With r2SCAN meta-GGA, we obtain for Au7Cu2In2 (Immm) a volume of the conventional unit cell of 393.8 Å³, a number of atoms in the cell of 22 and a volume per atom of 17.90 Å³.
With r2SCAN+rVV10, we obtain for orthorhombic Zn2Sb2S5 (Pba2) a unit cell volume of 434.5 Å³, a number of formula units Z of 2 and a volume per atom of 24.14 Å³.
Calculations on Li2SnF6 (P-31m) with r2SCAN meta-GGA yield a unit cell volume (Z = 1) of 95.58 Å³.
With r2SCAN meta-GGA, we obtain for cubic RuCoMnTa (F-43m) a unit cell volume (Z = 4) of 225.0 Å³.
With DFT-LDA, we obtain for cubic Cu4MnSc (F-43m) a cell volume V of 307.7 Å³ and a number of formula units Z of 4.
Calculations on Ag5Cl5F2 (C2/m) with r2SCAN meta-GGA yield a volume of the conventional unit cell (Z = 2) of 496.3 Å³.
Calculations on Nb6NiPt (Pm-3) with PET-OMat-S (machine-learned potential) yield a unit cell volume of 136.7 Å³, a number of atoms in the cell of 8 and a volume per atom of 17.09 Å³.
Calculations on monoclinic RuP4 (ruthenium tetraphosphide) (C2/c) with r2SCAN meta-GGA yield a unit-cell volume of 631.2 Å³ and a number of atoms in the cell of 40.
With MACE-MPA-0 (machine-learned potential), we obtain for rhombohedral Al3GaCuMgO8 (R3m) a unit cell volume (hexagonal axes, Z = 3) of 420.1 Å³.
Calculations on Al4SnSb (P4/mmm) with DFT-LDA yield a conventional cell volume of 133.0 Å³ and a number of formula units Z of 1.
With PET-OMat-S (machine-learned potential), we obtain for tetragonal Bi4MnHfCa2 (P-4m2) a unit cell volume (Z = 1) of 226.3 Å³.
With r2SCAN meta-GGA, we obtain for cubic SnPu3C (Pm-3m) a unit cell volume (Z = 1) of 118.7 Å³.